## SbPO₄ (Cmcm)
GGA-PBEsol results
mean atomic volume: 14 Å³/atom